First-principles data

We ran HSE06+D3 on Cs8TaNbAs2S6 (space group No. 1) and found that its magnetic moment per formula unit is 0.00 μB.

When the calcium manganese bromide Ca2MnBr6 (space group No. 148) is calculated with Hartree-Fock (remark: another spin order may be lower), the magnetic moment per formula unit is 5.00 μB.

We ran r2SCAN+rVV10 on the cesium nickel tin chloride Cs2NiSnCl6 (space group No. 187) and found that its magnetic moment per formula unit is 0.00 μB.

We ran r2SCAN meta-GGA on the manganese nickel oxide MnNi7O8 (space group No. 225) and found that its magnetic moment per formula unit is 3.01 μB.

We ran r2SCAN+rVV10 on thallium calcium bromide (space group No. 62) and found that its magnetic moment per formula unit is 0.00 μB.

We ran r2SCAN meta-GGA on KGeBrF2 (space group No. 11) and found that its magnetic moment per formula unit is 0.00 μB.

When Gd2SnO2I4 (space group No. 139) is calculated with r2SCAN+rVV10, the magnetic moment per formula unit is 0.00 μB.

We ran r2SCAN+rVV10 on BaHf6N8 (space group P2/m) and found that its magnetic moment per formula unit is 0.00 μB.

We ran r2SCAN+rVV10 on the rubidium chromium iodide Rb2CrI4 (space group No. 64) (remark: the magnetic order is undecided) and found that its magnetic moment per formula unit is 4.00 μB.

When Sb2Te2S (space group No. 166) is calculated with r2SCAN+D4, the magnetic moment per formula unit is 0.00 μB.

We ran PBE+U on iron(III) niobate (space group No. 2) and found that its magnetic moment per formula unit is 0.00 μB.

We ran r2SCAN meta-GGA on K6Li4Ba5Mg5H30 (space group No. 166) and found that its magnetic moment per formula unit is 0.00 μB.